According to r2SCAN, Zn2Au2O3 (space group P-1) has a volume of the unit cell of 745.9 Å³ and a number of formula units Z of 8.
According to rigid-ion Morse (force field), BaSr3Zr4O12 (space group Pm) (remark: doubtful) has a unit cell volume (20 atoms) of 285.6 Å³.